r2SCAN+rVV10 run on Si6B2As4O21 (P3, no. 143) finished: magnetic moment = 0.00 μB per formula unit